{"compound": "SrRuO3", "space_group": "Imma", "method": "MACE-MPA-0 (machine-learned potential)", "volume of the unit cell (Z = 4) [Å³]": 251.1}
{"compound": "MnFe2Pd3Ni3", "space_group": "R32", "method": "MACE-MPA-0 (machine-learned potential)", "volume of the unit cell (hexagonal axes, 27 atoms) [Å³]": 360.0}
{"compound": "lead disulfide (PbS2)", "space_group": "I4/mcm", "method": "DFT (PBEsol)", "volume of the unit cell [Å³]": 274.3, "number of atoms in the cell": 12, "volume per atom [Å³]": 22.86}
{"compound": "CsBaBiF6", "space_group": "Cmcm", "method": "r2SCAN meta-GGA", "volume of the unit cell [Å³]": 690.1, "number of formula units Z": 4, "volume per atom [Å³]": 19.17}
{"compound": "PtMn", "space_group": "P4/mmm", "method": "AM05", "remark": "doubtful: the run may have ended in a false, metastable or unconverged electronic or spin state", "volume of the unit cell (2 atoms) [Å³]": 27.62}
{"compound": "Pt3Ag2", "space_group": "P-3m1", "method": "DFT (PBEsol)", "volume of the unit cell (Z = 1) [Å³]": 77.58}
{"compound": "ZrTiSe3S3", "space_group": "Pm", "method": "SCAN+rVV10", "volume of the unit cell (8 atoms) [Å³]": 169.6}
{"compound": "Mg2SnSiN4", "space_group": "I-42m", "method": "r²SCAN+D3(BJ)", "volume of the unit cell [Å³]": 190.9, "number of formula units Z": 2, "volume per atom [Å³]": 11.93}